Simulation summary

film of CuSe2 on Si(001); r2SCAN with HSE06 band edges (remark: this method failed its lab check); n-type barrier height: 0.00 eV; p-type barrier height: 1.12 eV
Y2GaSn in Amm2; DFT-r2SCAN; incompressibility: 72 GPa
rock-salt CsF in Fm-3m; DFT-HSE06; calculated smallest direct band-gap energy Eg,dir: 7.53 eV; calculated band gap with SOC: 7.24 eV [expt.: band gap 9.8 eV (rock salt, mostly low-temperature values)]
(010) CaBi2F12 surface in P-1, 2 F termination above Bi, 4 F and Ca, from the bulk band edges; DFT-HSE06; surface ionization potential (IP): 12.76 eV
K6ZnO4 in P63mc; DFT-r2SCAN; energy offset between the first and second valence bands: 0.00 eV
Sr2CuSb in Fm-3m; DFT-PBEsol (remark: doubtful: the gap is so narrow that the bands may be inverted); electron effective mass: 0.15 m₀
Sr3Ga2N4 in C2/c; DFT-r2SCAN; energy offset between the first and second valence bands: 0.16 eV
CaYTeSe in R3m; r2SCAN+rVV10; L* (CIELAB colour): 40; a* value: 3; b* coordinate in CIELAB colour space: -14; chroma C*: 15
Cd2Zn2STe2Se in Pm; DFT-PBEsol; minimum optical phonon frequency ω_min at the Γ point (imaginary modes negative): 28.68 cm^-1
La2Mn2O3Se2 in I4/mmm, absolute temperature 300 K; DFT-r2SCAN; lattice thermal conductivity along the a axis: 3.4 W/m·K; κph ∥ b: 3.4 W/m·K; κph ∥ c: 0.81 W/m·K
SrCaSn2Te4 in P2/m; r2SCAN+rVV10; u_rms(Sr) along a at 298 K: 0.110 Å; rms displacement of Sr along the b axis at 298 K: 0.104 Å; rms displacement of Sr along c at 298 K: 0.113 Å; u_rms(Ca) along a at 298 K: 0.118 Å; rms displacement of Ca along the b axis at 298 K: 0.114 Å; rms displacement of Ca along c at 298 K: 0.120 Å
TcMn4Os5 in P4/mmm; DFT-PBEsol; maximum local magnetic moment: 2.03 μB; volume magnetization μ0M: 0.00 T; magnitude of the spin polarisation of the Fermi-level density of states: 0.00 %; FM stabilisation energy against the most favourable competing order: -115 meV per magnetic atom